Formula & Symmetry & System & Functional & Result \\
\hline
Pb3Ti2O7 & I4/mmm, No. 139 & valence-band holes & HSE06 + SOC & thermopower S with 1e+18 carriers/cm³ at 900 K 648 μV/K; thermopower S with 1e+19 carriers/cm³ at 900 K 450 μV/K; thermopower S with 1e+20 carriers/cm³ at 900 K 254 μV/K; thermopower S with 1e+21 carriers/cm³ at 900 K 97 μV/K \\
Ti3C2 & Fddd, No. 70 & - & DFT-r2SCAN & 400–700 nm absorption cross section per volume of a sphere in water in the small-particle limit 14 μm²/μm³; 700–1350 nm absorption cross section per volume of a sphere in water in the small-particle limit 5.9 μm²/μm³ \\